Calculations on KBa3Cr8As8 (space group P-1) with DFT-PBE yield a conventional cell volume (20 atoms) of 429.0 Å³ and a volume per atom of 21.45 Å³. Calculations on Ga3In2SbAs4 (space group R3m) with optB88-vdW yield a cell volume V (hexagonal axes) of 817.7 Å³ and a number of formula units Z of 3. With DFT-PBEsol, we obtain for Ba4Zn3Al (space group Pmm2) a unit cell volume of 267.2 Å³ and a number of formula units Z of 1. With DFT-HSE06, we obtain for VCrC (space group P-31m) a unit-cell volume (18 atoms) of 179.9 Å³. With DFT-r2SCAN, we obtain for In2Sc2Rb2O7 (space group P-31m) a cell volume (Z = 1) of 196.4 Å³ and a volume per atom of 15.11 Å³. With rSCAN, we obtain for ordered Ga0.5Al0.5As (space group P3m1) a unit cell volume of 91.63 Å³, a number of atoms in the cell of 4 and a volume per atom of 22.91 Å³. With rev-vdW-DF2, we obtain for LaSbTe (space group P4/nmm) a cell volume (Z = 2) of 185.6 Å³. Calculations on SnPd2Cu (space group Fm-3m) with DFT-HSE06 yield a conventional cell volume (16 atoms) of 247.2 Å³. Calculations on GdTeBr (space group Pmmn) with DFT-r2SCAN yield a unit-cell volume (6 atoms) of 223.1 Å³ and a volume per atom of 37.18 Å³. Calculations on CuCo4 (space group R-3m) with DFT-r2SCAN yield a unit cell volume (hexagonal axes) of 163.8 Å³ and a number of atoms in the cell of 15. Calculations on SrS (space group Pm-3m) with AM05 yield a unit cell volume of 47.39 Å³ and a number of atoms in the cell of 2. With rSCAN, we obtain for TlTa2 (space group I4/mmm) a volume of the conventional unit cell (Z = 2) of 117.4 Å³ and a volume per atom of 19.56 Å³. With DFT-PBEsol, we obtain for Zn2AuZr (space group P4/mmm) a volume of the conventional unit cell of 67.42 Å³ and a number of atoms in the cell of 4. With DFT (LDA), we obtain for AuAgSr2O4 (space group C2/m) a conventional cell volume (Z = 2) of 235.6 Å³. Calculations on Ga2Pt3Ca (space group P6/mmm) with DFT-r2SCAN yield a cell volume of 106.8 Å³ and a number of atoms in the cell of 6. Calculations on AlMgSi (space group P4/nmm) with rev-vdW-DF2 yield a unit cell volume (6 atoms) of 108.3 Å³ and a volume per atom of 18.05 Å³. With r²SCAN+U, we obtain for LuNpO3 (space group Pnma) a unit cell volume of 286.0 Å³ and a number of formula units Z of 4. With DFT-PBEsol, we obtain for Hf2Pb3O7 (space group I4/mmm) a conventional cell volume of 353.8 Å³ and a number of atoms in the cell of 24. With DFT-PBEsol, we obtain for Ag3Co (space group Pmm2) a unit cell volume (Z = 1) of 61.02 Å³. Calculations on VAl3O6 (space group R3) with DFT-PBE yield a cell volume (hexagonal axes, Z = 3) of 275.1 Å³. With DFT-r2SCAN, we obtain for Fe6C (space group C2/m) a conventional cell volume of 152.9 Å³ and a number of formula units Z of 2. With r²SCAN+rVV10, we obtain for BaSb2N4 (space group Pnma) a cell volume (28 atoms) of 387.8 Å³. Calculations on BaCoNiAs2 (space group I-4m2) with DFT-PBEsol yield a unit cell volume of 192.6 Å³ and a number of atoms in the cell of 10. Calculations on HgSiCl6 (space group R-3) with DFT-r2SCAN yield a unit-cell volume (hexagonal axes, Z = 3) of 544.4 Å³.